Simulation summary

| Crystal | Space group | Theory | Remark | Result |
|---|---|---|---|---|
| Mg$_6$Zn$_5$Ga$_2$Sb$_2$O$_{18}$F$_2$ | I-4, tetragonal | r2SCAN meta-GGA | - | unit cell volume 1529 Å³; number of atoms in the cell 140 |
| NiSi | Pmmn, orthorhombic | SevenNet-0 (machine-learned potential) | doubtful: it relaxed to a cell whose proportions differ from the given one's by over 8% | conventional cell volume 46.72 Å³; number of formula units Z 2 |
| Sc$_3$Ga$_2$N$_5$ | I4/mmm, tetragonal | PET-MAD-S 1.6 (machine-learned potential) | - | volume of the conventional unit cell 211.7 Å³; number of formula units Z 2 |
| YLuO3 | Pm-3m | GGA-PBE | - | unit-cell volume (Z = 1) 73.02 Å³ |
| ThGeS | I4/mmm, tetragonal | r2SCAN meta-GGA | - | conventional cell volume 270.1 Å³; number of atoms in the cell 12 |
| Mg$_2$HfB$_6$ | P6/mmm, hexagonal | r²SCAN+rVV10 | - | volume of the unit cell 87.48 Å³; number of atoms in the cell 9; volume per atom 9.720 Å³ |
| bunsenite (NiO) | - | r²SCAN+D3 | D3 may have made this false | unit-cell volume (8 atoms) 71.68 Å³ |
| Mg$_4$Sc$_3$Ag | P4/mmm, tetragonal | GGA-PBEsol | - | cell volume 170.7 Å³; number of atoms in the cell 8 |
| Ti$_4$Mn$_2$O | Fd-3m, cubic | r2SCAN meta-GGA | - | cell volume 1504 Å³; number of atoms in the cell 112; volume per atom 13.43 Å³ |
| Bi$_2$Te$_3$ | C2/m, monoclinic | rVV10 | - | volume of the unit cell 361.7 Å³; number of atoms in the cell 10 |
| Ni$_6$Zn$_2$N | Fm-3m, cubic | HISS | - | volume of the unit cell 376.5 Å³; number of atoms in the cell 36; volume per atom 10.46 Å³ |
| PbCd$_6$S$_7$ | R3m, rhombohedral | PET-OMat-S (machine-learned potential) | - | unit cell volume (hexagonal axes) 1150 Å³; number of formula units Z 3 |
| ordered Hg$_{0.5}$Mg$_{0.5}$Se | Pmc2$_1$, orthorhombic | MS2 | - | volume of the unit cell 220.8 Å³; number of atoms in the cell 8; volume per atom 27.60 Å³ |
| ZnScAlO4 | R3m | r2SCAN meta-GGA | - | cell volume V (hexagonal axes, 21 atoms) 227.0 Å³ |
| Gd3Ni3Sb4 | Fdd2 | PBE+U | - | unit cell volume (Z = 8) 1740 Å³ |
| InGaO3 | P63/mmc | GGA-PBEsol | - | volume of the conventional unit cell 115.7 Å³; number of atoms in the cell 10; volume per atom 11.57 Å³ |
| Y$_2$AlN$_3$ | Immm, orthorhombic | GGA-PBEsol | - | cell volume V 150.5 Å³; number of formula units Z 2 |
| BaCa$_6$ | R-3, rhombohedral | HSEsol | - | volume of the unit cell (hexagonal axes) 952.1 Å³; number of formula units Z 3; volume per atom 45.34 Å³ |
| CuVO$_3$ | C2/c, monoclinic | HSE06 hybrid DFT | - | unit cell volume 500.8 Å³; number of atoms in the cell 40; volume per atom 12.52 Å³ |
| Hf$_4$Si$_2$GeZn | P-6m2, hexagonal | r2SCAN meta-GGA | - | unit cell volume 157.9 Å³; number of formula units Z 1; volume per atom 19.73 Å³ |
| ZnGa$_2$SiN$_4$ | I-42m, tetragonal | r2SCAN meta-GGA | - | unit cell volume (Z = 2) 172.5 Å³ |
| WNbGeSi$_3$ | P4/mmm, tetragonal | MS-B86bl | - | unit cell volume (12 atoms) 172.1 Å³; volume per atom 14.35 Å³ |
| Cd$_2$Sn$_2$AsP$_3$ | C2, monoclinic | r²SCAN+rVV10 | - | volume of the unit cell 413.8 Å³; number of formula units Z 2; volume per atom 25.86 Å³ |
| DyFe4Sb12 | Im-3 | GGA-PBE | - | unit cell volume 770.1 Å³; number of atoms in the cell 34; volume per atom 22.65 Å³ |
| In$_2$AlGaSbAs$_3$ | Cm, monoclinic | r2SCAN meta-GGA | - | conventional cell volume 432.7 Å³; number of formula units Z 2 |
| NaBa$_2$O | Cmme, orthorhombic | r²SCAN+rVV10 | - | unit cell volume (16 atoms) 710.1 Å³; volume per atom 44.38 Å³ |
| EuAuSb | P6$_3$/mmc, hexagonal | r²SCAN+rVV10 | - | unit cell volume 157.4 Å³; number of atoms in the cell 6 |
| BaPt | P6$_3$/mmc, hexagonal | SG4 | - | unit cell volume 116.8 Å³; number of atoms in the cell 4; volume per atom 29.19 Å³ |
| Cu$_5$Si | Cmmm, orthorhombic | r2SCAN meta-GGA | - | conventional cell volume 138.6 Å³; number of formula units Z 2; volume per atom 11.55 Å³ |
| La2Pt4AlSi3 | P-4m2 | r2SCAN meta-GGA | - | conventional cell volume (10 atoms) 185.4 Å³ |
| MoSn$_3$S$_6$Se$_2$ | C2/m, monoclinic | r2SCAN meta-GGA | - | unit-cell volume (24 atoms) 577.8 Å³; volume per atom 24.07 Å³ |
| Ni$_7$O$_8$ | Fm-3m, cubic | r2SCAN meta-GGA | - | unit cell volume 562.8 Å³; number of formula units Z 4; volume per atom 9.380 Å³ |